{"compound": "C1 N1 Zr3", "space_group": "R-3", "method": "PBEsol", "cell volume V (hexagonal axes, 30 atoms) [Å³]": 437.2}
{"compound": "Mo3 N4 Ti1", "space_group": "P-6m2", "method": "PET-MAD-S 1.6 (machine-learned potential)", "unit cell volume (8 atoms) [Å³]": 79.45}